DFT results

1. Mg3O4V (P2/c), neutral oxygen vacancy (Vac_O) (next to 4 Mg and 2 V), 32-atom supercell, elemental reference states: BEEF-vdW (remark: doubtful: it includes the strain energy of another functional's geometry) ΔE_f 5.88 eV
2. cotunnite-type manganous fluoride, neutral interstitial lithium (Li_i), 24-atom supercell, Mn-rich conditions: rMS-RPBEl (remark: not the ground state; doubtful: it includes the strain energy of another functional's geometry) ΔE_f 1.89 eV
3. AlC2Ta2Zr (P63/mmc), neutral interstitial hydrogen (H_i), 48-atom supercell, elemental reference states: vdW-DF3-opt2 (remark: doubtful: it includes the strain energy of another functional's geometry) ΔE_f 0.22 eV
4. NiO7P2Sr (P21/c), neutral phosphorus vacancy (V_P), 4e site (0.33, 0.2, 0.02), under P-rich conditions: r2SCAN+U ΔE_f 11.81 eV
5. diopside (CaMgSi2O6) (C2/c), neutral Ca vacancy, Ca-rich: DFT (r2SCAN) ΔE_f 10.88 eV
6. ordered Ta0.5Nb0.5Co4Al (P3m1), neutral antisite cobalt on the aluminum sublattice (Co_Al) (next to 3 Al, 12 Co and 1 Nb), 36-atom supercell, elemental reference states: DFT (r2SCAN) ΔE_f 0.93 eV
7. ordered Sn0.125Ge0.875 (P-4m2), neutral germanium vacancy (V_Ge) (site 2 of 4), 32-atom supercell, Ge-rich conditions: SG4 (remark: doubtful: it includes the strain energy of another functional's geometry) ΔE_f 1.53 eV
8. As2BaPt2 (I4/mmm), neutral interstitial hydrogen (H_i), 25-atom supercell, elemental reference states: DFT (r2SCAN) ΔE_f -0.24 eV